First-principles data

Crystal & Symmetry & System & Functional & Result \\
\hline
cubic Ba₂AgBi intermetallic & Fm3̄m, no. 225 & - & r²SCAN+rVV10 & vibrational entropy S_vib at T = 50 K 60.4 J/(mol K); vibrational entropy S_vib at T = 100 K 119.6 J/(mol K); vibrational entropy S_vib at T = 200 K 186.0 J/(mol K); vibrational entropy S_vib at T = 298 K 225.2 J/(mol K); vibrational entropy S_vib at T = 600 K 294.8 J/(mol K); vibrational entropy S_vib at T = 1000 K 345.6 J/(mol K) \\
cubic LiNbFeAl intermetallic & F4̄3m, no. 216 & double counting: fixed, bands: r2scan, kelvin: 600 & r²SCAN+DMFT at 600 K with a fixed double counting & share of the density of states projected onto magnetic ions at the poorer gap edge in dynamical mean-field theory (0 if there is no gap or a wide band sets it) 0.00 %; electronic heat capacity coefficient by DMFT 13.2 mJ/(mol K²) \\